{"compound": "Mn3NiAs2", "space_group": "#26", "method": "r2SCAN", "calculated E_g [eV]": 0.00}
{"compound": "Zn3TeS2", "space_group": "#9", "system": "S-site vacancy, at (0.4, 0.26, 0.64), Wyckoff 4a", "method": "HSE06", "ε(2+/0) − E_v [eV]": 1.21, "E_c − ε(2+/0) [eV]": 1.37, "ε(0/2-) − E_v [eV]": 2.08, "E_c − ε(0/2-) [eV]": 0.50}
{"compound": "Fr2PtH2", "space_group": "I4/mmm", "method": "r2SCAN+rVV10", "shortest Pt–H bond length [angstrom]": 1.66, "shortest Fr–H bond length [angstrom]": 3.15}
{"compound": "K3LaAc2Te6", "space_group": "#12", "method": "r2SCAN+rVV10", "mean Bader charge on potassium atoms [e]": 0.80, "mean Bader charge on lanthanum atoms [e]": 1.78, "mean Bader charge on actinium atoms [e]": 1.92, "mean Bader charge on tellurium atoms [e]": -1.34}
{"compound": "CuAgIrBr6", "space_group": "R3", "method": "r2SCAN+D3(BJ)", "total magnetic moment per atom [Bohr magnetons per atom]": 0.11}
{"compound": "Li5BSe4", "space_group": "Pmmn", "method": "r2SCAN", "E above hull [meV atom⁻¹]": 58, "cohesive energy (E_coh) [eV per atom]": 3.49, "calculated density [g/cm³]": 3.16}
{"compound": "K2AgVS4", "space_group": "#70", "method": "r2SCAN+rVV10", "V_zz at the V nucleus [×10²¹ V/m²]": 1.77, "quadrupole asymmetry parameter for vanadium": 0.83, "magnitude of e²qQ/h at the V site [MHz]": 2.23, "highest pure quadrupole resonance frequency of vanadium [MHz]": 0.442, "V_zz at the S nucleus [×10²¹ V/m²]": -4.15, "quadrupole asymmetry parameter for sulfur": 0.98}
{"compound": "Ru6PtNi2", "space_group": "P-3m1", "method": "TASK", "calculated E_g [eV]": 0.00}
{"compound": "Fm-3m RbCl(100)/Ia-3 In2O3(100)", "method": "r2SCAN+rVV10 with HSE06 band edges", "valence-band offset (film minus the substrate) [eV]": -0.49, "conduction-band offset (film minus the substrate) [eV]": 3.20}
{"compound": "Ce(CN2)Br", "space_group": "P21/m", "method": "r2SCAN", "E above hull [meV atom⁻¹]": 0.0, "cohesive energy (E_coh) [eV per atom]": 5.76, "calculated density [g/cm³]": 5.19}
{"compound": "Cs2Na2TiTe4", "space_group": "#21", "method": "PBEsol", "volume [Å³ per atom]": 41.1}
{"compound": "Zr4VNi4P4", "space_group": "#87", "method": "r2SCAN", "remark": "metallic, and in good metals electrons carry most of the heat", "Pugh's ductility index (B/G)": 1.85, "longitudinal acoustic velocity [km/s]": 6.80, "v_t [km/s]": 3.81, "mean acoustic wave velocity [km/s]": 4.24, "Debye temp. [K]": 522, "minimum lattice thermal conductivity κ_min [W m-1 K-1]": 1.4}
{"compound": "KNaAu2Se2", "space_group": "#38", "method": "HSE06", "electron effective mass m* [m0]": 0.39}
{"compound": "La2SnS5", "space_group": "Pbam", "system": "electrons", "method": "HSE06 with spin–orbit coupling", "(S²σ/τ)_max at T = 300 K [×10¹⁰ W/(m K² s)]": 1.9, "(S²σ/τ)_max at T = 600 K [×10¹⁰ W/(m K² s)]": 5.5}
{"compound": "Ca2CdP2", "space_group": "#36", "method": "r2SCAN", "powder SHG coefficient [pm/V]": 9.12, "max. d_SHG (all polarizations parallel) [pm/V]": 14.8, "Miller δ [pm/V]": 0.023}
{"compound": "Ca2AuGe3", "space_group": "#69", "method": "r2SCAN", "volume-normalised absorption cross-section of a small spherical particle in water over 400–700 nm [μm²/μm³]": 11, "volume-normalised absorption cross-section of a small spherical particle in water over 700–1350 nm [μm²/μm³]": 7.0}
{"compound": "Mg3PtBi", "space_group": "#11", "method": "r2SCAN", "number of 5d electrons per platinum atom in filled states": 9.5, "occupied Pt 5d band center relative to the Fermi level [eV]": -3.30, "number of 6s electrons per bismuth atom in filled states": 1.9, "occupied Bi 6s band center relative to the Fermi level [eV]": -11.34, "number of 6p electrons per bismuth atom in filled states": 4.7, "occupied Bi 6p band center relative to the Fermi level [eV]": -2.81}
{"compound": "TaNb2N3", "space_group": "#155", "method": "PBEsol", "remark": "doubtful: differences from other cells or methods may come from unequal k-meshes, smearings or other settings", "isotropically averaged linear thermal expansion coefficient (TEC) at 300 K [ppm/K]": 4.166, "basal-plane linear expansion coefficient α_⊥ at 300 K [ppm/K]": 4.253, "linear thermal expansivity along c at 300 K [ppm/K]": 3.990, "Grüneisen parameter at 300 K": 1.518}
{"compound": "MnFe14Ga", "space_group": "#65", "method": "r2SCAN", "modulus of rigidity (G) [GPa]": 53}
{"compound": "Ba2MgUO6", "space_group": "Fm-3m", "system": "In substituting for Mg, 1 in 4", "method": "PBEsol", "lattice constant a [angstrom]": 8.398, "average distance from the dopant site to its 6 nearest neighbors [angstrom]": 2.117, "atomic volume change ΔΩ/Ω_0 [%]": 2.132}
{"compound": "Li4O(O2)", "space_group": "#6", "method": "r2SCAN", "volume [Å³ per atom]": 8.2}
{"compound": "CoNiSi4", "space_group": "#166", "method": "r2SCAN", "phonon free energy at 50 K [meV atom⁻¹]": 56, "phonon free energy at 100 K [meV atom⁻¹]": 55, "phonon free energy at 200 K [meV atom⁻¹]": 47, "phonon free energy at 298 K [meV atom⁻¹]": 31, "phonon free energy at 600 K [meV atom⁻¹]": -56, "phonon free energy at 1000 K [meV atom⁻¹]": -230}
{"compound": "monoclinic ZrO2", "space_group": "P21/c", "system": "C on O's site next to Ge on Zr's site", "method": "HSE06", "total magnetic moment in charge state +4 [μ_B]": 0, "total magnetic moment in charge state +2 [μ_B]": 0, "total magnetic moment in charge state -2 [μ_B]": 0}
{"compound": "Cr2Mn", "space_group": "Cmcm", "system": "+1.6% biaxial strain in the (010) plane", "method": "r2SCAN", "volume [Å³ per atom]": 11.3}